Hg2Pt2Ga [Immm] / PET-OMat-S (machine-learned potential) / unit cell volume (10 atoms): 194.9 Å³ / volume per atom: 19.49 Å³
trigonal GeSi5 [P3m1, no. 156] / PBE / unit cell volume (Z = 1): 125.5 Å³
Ce2BiSbSe2 [P-4m2] / r²SCAN+rVV10 / unit cell volume (6 atoms): 166.9 Å³ / volume per atom: 27.82 Å³
orthorhombic PdAuNiIn [Pmmm, no. 47] / BLYP / unit cell volume (4 atoms): 69.22 Å³
monoclinic ZnSiO3 [C2/m, no. 12] / rigid-ion Morse (force field) (remark: doubtful: it relaxed to a cell whose proportions differ from the given one's by over 8%) / unit cell volume: 215.8 Å³ / number of atoms in the cell: 20
triclinic Cu3Al4O8 [P-1, no. 2] / r²SCAN+U / unit cell volume (Z = 1): 146.7 Å³
monoclinic AgMgZnAlO4 [Pc, no. 7] / r²SCAN / unit cell volume: 195.5 Å³ / number of atoms in the cell: 16
monoclinic ZrW3N4 [C2/m, no. 12] / PBEsol / unit cell volume (Z = 2): 168.4 Å³ / volume per atom: 10.52 Å³